Calculated properties

Sr2GdCu2RuO8 (space group P4/mmm) by r2SCAN+U -> theoretical energy band gap 0.4 eV
rhombohedral Li8IrO6 (space group R-3) by GW (G₀W₀@HSE06) -> theoretical energy band gap 2.6 eV